First-principles data

Compound; Symmetry; Method; Shear modulus μ [GPa]; Young's modulus E [GPa]
Sc2RuSi2; C2/m; r²SCAN; 76; 190
NaTl4O2I; C2/c; r2SCAN+rVV10; 7; 20
orthorhombic NiY; No. 63; r²SCAN; 21; 59
rhombohedral Cd4NaAs3; No. 166; r²SCAN; 21; 54
hexagonal WVN2; No. 194; r²SCAN; 220; 528
orthorhombic Sn2Pb2AuRb3; No. 59; r2SCAN+rVV10; 8; 20.8
orthorhombic NaInTe2O6; No. 61; r2SCAN+rVV10; 30; 76
orthorhombic K2SiO3; No. 63; r2SCAN+rVV10; 24.6; 64.1
orthorhombic SbO2F; No. 36; r2SCAN+rVV10; 30.2; 78.3
tetragonal BeCaGe; No. 129; r²SCAN; 48; 115
rhombohedral PdMgF6; No. 148; GGA-PBE; 28; 63
orthorhombic OsRuB2; No. 44; r²SCAN; 201; 507